Computed values

monoclinic InGa₃Sb₃As in Pm | HSE06 | electron effective mass 0.04 m_0
tetragonal Ba₂SnTe₂F₂ in P-4m2 | r2SCAN+rVV10 | crystallographic density D_x 5.34 g/cm^3